First-principles data

Compound  Space group  Theory  Result
WZr3Te8  P-6m2  rVV10  cell volume (Z = 1) 365.1 Å³
ScGa2  P21/m  GGA-PBEsol  unit cell volume 107.0 Å³; number of formula units Z 2
Mn4Rh2GaSi  P-4m2  r²SCAN  unit cell volume 107.4 Å³; number of formula units Z 1
Rb2OsF6  I4/mmm  r²SCAN  unit cell volume (18 atoms) 318.4 Å³
HfTaC2  R-3m  GGA-PBEsol  cell volume V (hexagonal axes) 138.2 Å³; number of formula units Z 3; volume per atom 11.52 Å³
GePO2F5  C2  r²SCAN  unit-cell volume (Z = 4) 519.8 Å³; volume per atom 14.44 Å³
CsRbLu2Se4  P1  SevenNet-l3i5 (machine-learned potential)  cell volume V (24 atoms) 743.9 Å³
Tl5O2Cl  Pm  HSE  volume of the unit cell (Z = 1) 219.0 Å³
Cd4SnSe5  Imm2  MACE-MPA-0+D3(BJ) (machine-learned potential)  unit cell volume 609.8 Å³; number of formula units Z 2
In2SeS2  Cc  r2SCAN+rVV10  conventional cell volume (Z = 4) 528.2 Å³; volume per atom 26.41 Å³
ZrAuCu3Ni  R3m  SevenNet-0 (machine-learned potential)  unit-cell volume (hexagonal axes, Z = 3) 252.1 Å³
Ag2Cd3Al  P63/mmc  r2SCAN+rVV10  unit cell volume (Z = 2) 221.0 Å³; volume per atom 18.42 Å³